Computed values

When orthorhombic Li3BrCl2 (space group #44) is calculated with DFT (PBEsol), the unit cell volume (12 atoms) is 258.1 Å³.
When trigonal W2MoSiC4 (space group #156) is calculated with PET-OMat-S (machine-learned potential), the unit cell volume (Z = 2) is 195.7 Å³.
We ran r2SCAN+rVV10 on pyrite-type MgSe2 and found that its unit cell volume (Z = 4) is 267.4 Å³.
When rock-salt gadolinium arsenide is calculated with DFT (r2SCAN), the unit cell volume (Z = 4) is 204.1 Å³.
When Ca5CuO6 (space group C2/m) is calculated with r2SCAN+U, the unit cell volume (Z = 2) is 313.7 Å³.
When orthorhombic CsYF4 (space group #69) is calculated with DFT (r2SCAN), the unit cell volume is 881.3 Å³ and the number of atoms in the cell is 48.
We ran DFT (LDA) on In2GaAl2Sb5 (space group Cm) and found that its unit cell volume is 605.0 Å³, its number of atoms in the cell is 20 and its volume per atom is 30.25 Å³.
We ran DFT (r2SCAN) on cubic magnesium azide (space group #227) and found that its unit cell volume (Z = 8) is 3119 Å³.
When RbTlO2 (space group R-3m) is calculated with DFT (r2SCAN), the unit cell volume (hexagonal axes, Z = 3) is 202.2 Å³.
We ran SevenNet-0 (machine-learned potential) on RuIrCo4 (space group Amm2) and found that its unit cell volume (Z = 2) is 147.9 Å³.
We ran hybrid DFT (HSE06) on Y2CdCu (space group P4/mmm) and found that its unit cell volume is 96.53 Å³ and its number of atoms in the cell is 4.
We ran DFT (r2SCAN) on Ce4N2S3 (space group C2/m) and found that its unit cell volume (Z = 2) is 428.2 Å³.
When Mo (space group Fm-3m) is calculated with DFT (PBE), the unit cell volume (4 atoms) is 64.00 Å³.
When trigonal WVS2Se2 (space group #156) is calculated with r2SCAN+rVV10, the unit cell volume (Z = 1) is 112.9 Å³.
We ran DFT (r2SCAN) on tetragonal MgZr2Mn (space group #123) and found that its unit cell volume (Z = 1) is 83.80 Å³.
When SrLaAg2Si2 (space group P-3m1) is calculated with DFT (PBEsol), the unit cell volume is 141.1 Å³, the number of atoms in the cell is 6 and the volume per atom is 23.51 Å³.